DFT results

an anti-ThCr2Si2-type Gd2BiO2(101)/HfO2(010) [Pbca] stack was studied in r2SCAN+rVV10 with HSE06 band edges (remark: this method failed a lab check: a barrier's change between two metals on one substrate; 4f levels left out), where its Schottky barrier to the conduction band equals 0.85 eV and its Schottky barrier to the valence band equals 5.16 eV.
In(101) on LaGaO3(120) (orthorhombic perovskite structure) was studied in r2SCAN+rVV10 with HSE06 band edges, where its Schottky barrier to the conduction band equals 2.03 eV.